At the DFT (r2SCAN) level, Ba₄Mg₃Ag₂ in C2/m, No. 12 shows a unit cell volume (Z = 2) of 682.0 Å³.